First-principles data

tetragonal NbO(AsO4) [P4/n] | r2SCAN meta-GGA | calculated derivative of the smallest direct gap with respect to ln V 2.95 eV | bulk modulus 58.5 GPa
orthorhombic AgPtAsS2 [Cmc21] | r2SCAN meta-GGA | calculated derivative of the smallest direct gap with respect to ln V -1.46 eV | bulk modulus 102 GPa
monoclinic ScCl3·6H2O [P21/c] | r2SCAN+rVV10 | calculated derivative of the smallest direct gap with respect to ln V -0.95 eV | bulk modulus 18.8 GPa